Computed values

PET-OMat-S (machine-learned potential) gives NiAgAl2 (space group Fm-3m) a volume of the unit cell (16 atoms) of 225.9 Å³ and a volume per atom of 14.12 Å³.
r²SCAN gives Pd3Au2Cd (space group P-3m1) a cell volume V of 98.64 Å³, a number of atoms in the cell of 6 and a volume per atom of 16.44 Å³.
LDA predicts that Ti4AgZn (space group P4/mmm) has a unit cell volume of 93.79 Å³ and a number of atoms in the cell of 6.
r²SCAN predicts that Hf3Pd4P4 (space group Pm) has a cell volume V (Z = 1) of 182.4 Å³ and a volume per atom of 16.58 Å³.
GGA-PBEsol predicts that 2H-ScCuO2 has a unit-cell volume of 100.9 Å³ and a number of formula units Z of 2.
r²SCAN predicts that Sn2STe (space group Cm) has a unit cell volume of 234.0 Å³ and a number of formula units Z of 2.
PET-OMAD-S (machine-learned potential) predicts that Cu6ZnGa (space group P-6m2) has a unit cell volume of 95.14 Å³ and a number of atoms in the cell of 8.
MACE-MPA-0 (machine-learned potential) gives Tl3PO4 (space group P63) a conventional cell volume (16 atoms) of 359.0 Å³ and a volume per atom of 22.43 Å³.
GGA-PBEsol gives Ga4Al2As5P (space group Cm) a volume of the unit cell (Z = 2) of 534.5 Å³.
SevenNet-l3i5 (machine-learned potential) predicts that Ni2In3Sn (space group Pn-3m) has a conventional cell volume (12 atoms) of 241.7 Å³ and a volume per atom of 20.14 Å³.
r²SCAN gives Nb2OF4 (space group Im-3m) a unit cell volume of 527.9 Å³, a number of formula units Z of 6 and a volume per atom of 12.57 Å³.
LDA gives KNaHOCl (space group Pm) a volume of the unit cell of 164.1 Å³, a number of formula units Z of 2 and a volume per atom of 16.41 Å³.
GGA-PBEsol gives CsLaPbF6 (space group P3) a cell volume V (Z = 1) of 150.9 Å³.
GGA-PBEsol predicts that TaNb3Ga4 (space group Cm) has a cell volume V of 257.9 Å³ and a number of formula units Z of 2.
LDA gives CdZn5O6 (space group P3m1) a cell volume (12 atoms) of 143.2 Å³ and a volume per atom of 11.93 Å³.
r²SCAN predicts that Ba2Rh3Sn (space group R-3m) has a cell volume V (hexagonal axes) of 397.3 Å³ and a number of formula units Z of 3.
HSE predicts that Ac2NiCoO6 (space group R-3) has a unit cell volume (hexagonal axes, Z = 3) of 355.2 Å³ and a volume per atom of 11.84 Å³.
r²SCAN gives Ag2ClI (space group P3m1) a cell volume V of 123.8 Å³ and a number of atoms in the cell of 4.
r²SCAN gives ScTiNi2C4 (space group P4mm) a unit cell volume (Z = 1) of 77.84 Å³.
GGA-PBEsol gives Ti2PdN (space group P6_3/mmc) a conventional cell volume of 99.16 Å³ and a number of formula units Z of 2.
r²SCAN predicts that Hg2GeSiP4 (space group I-4) has a cell volume V of 348.1 Å³ and a number of atoms in the cell of 16.
r²SCAN predicts that GaAlO3 (space group Pnma) has a unit-cell volume of 196.2 Å³ and a number of formula units Z of 4.
r2SCAN+U+rVV10 predicts that RaFe2Cl8 (space group P-1) has a unit cell volume of 653.8 Å³, a number of formula units Z of 2 and a volume per atom of 29.72 Å³.
GGA-PBEsol gives V2CuNi (space group C2/m) a volume of the unit cell of 187.8 Å³ and a number of atoms in the cell of 16.
GGA-PBEsol predicts that HfTi3O8 (space group Immm) has a unit cell volume of 262.3 Å³, a number of atoms in the cell of 24 and a volume per atom of 10.93 Å³.
SevenNet-0 (machine-learned potential) gives Ta4NbMo5 (space group P4/mmm) a conventional cell volume of 169.5 Å³ and a number of atoms in the cell of 10.
r²SCAN predicts that Ti3SbN (space group Cmcm) has a cell volume V of 296.8 Å³ and a number of atoms in the cell of 20.
SG4 predicts that Zr2AgZn6 (space group P6/mmm) has a volume of the unit cell (9 atoms) of 144.5 Å³.
PET-OMAD-S (machine-learned potential) gives Cu2ZnPbS4 (space group I-4) a cell volume V of 322.4 Å³ and a number of formula units Z of 2.
r2SCAN+rVV10 gives Pb(SCN)2 (space group C2/c) a unit cell volume of 513.2 Å³ and a number of atoms in the cell of 28.
r2SCANh predicts that Ba2ZnMoO6 (space group Fm-3m) has a unit cell volume of 529.6 Å³, a number of atoms in the cell of 40 and a volume per atom of 13.24 Å³.
r2SCAN+rVV10 predicts that BaSnP (space group P4/nmm) has a unit cell volume (Z = 2) of 192.8 Å³.